Computed values

Task: estimate the r2SCAN meta-GGA result for LaNi2Si in R-3m.
Answer: volume of the conventional unit cell (hexagonal axes, 12 atoms) 208.3 Å³

Task: estimate the DFT-LDA result for CuCr2Se4 in Fd-3m.
Answer: volume of the conventional unit cell 1028 Å³ and number of atoms in the cell 56